At the r2SCAN+rVV10 level, LiScPuCl6 in P-31c shows a unit-cell volume of 443.3 Å³ and a number of atoms in the cell of 18.